DFT results

Lu3CuGeS7 (P63) was studied in MACE-MPA-0+D3(BJ) (machine-learned potential), where its volume equals 19.0 Å³ per atom.
Within r2SCAN+rVV10, Zr3Al3C5(0001) on top of BP(111)B is found to have a shortest distance across of 2.39 Å and an interface dipole of -1.49 eV.
calcium tin sulfide (Ca3Sn2S7) (Ima2, orthorhombic) was studied in r2SCAN+rVV10, where its energy above hull equals 55 meV/atom, its cohesive energy equals 4.37 eV/atom, its density equals 3.06 g/cm³ and its formation energy with spin-orbit coupling equals -1.446 eV/atom.
Within r2SCAN+rVV10, C10H12O2 (P-1, triclinic) is found to have an electrons per atom (filled shells, C 2p) of 2.9, a band centre from the valence band top (filled shells, C 2p) of -3.64 eV, an electrons per atom (filled shells, H 1s) of 0.6, a band centre from the valence band top (filled shells, H 1s) of -5.06 eV, an electrons per atom (filled shells, O 2p) of 4.7 and a band centre from the valence band top (filled shells, O 2p) of -3.39 eV.
Within r2SCAN meta-GGA, SbP3O9 (C222_1, orthorhombic) (remark: elastically unstable) is found to have a density of 3.45 g/cm³.
SrMg3Cu (P21/m) was studied in r2SCAN meta-GGA, where its absorption of a small sphere in water (400 to 700 nm) equals 21 μm²/μm³ and its absorption of a small sphere in water (700 to 1350 nm) equals 3.6 μm²/μm³.
Within r2SCAN with HSE06 band edges, a Sb atom occupying a Ge lattice site in Lu2Ge2O7 (P-1, triclinic) (on the 2i (0.23, 0.94, 0.35) site) is found to have an emission width at 300 K (hole capture at charge -1) of 0.77 eV.
Within r2SCAN meta-GGA, ordered TiGe0.5Si1.5 (Pmmn, orthorhombic) is found to have a highest phonon frequency of 417 cm-1, a mean phonon frequency of 265 cm-1, a Debye temperature of the mean phonon frequency of 507 K, a widest phonon gap of 0 cm-1, a zero point energy of 49.2 meV/atom and an isochoric specific heat at 298 K of 0.514 J/(g K).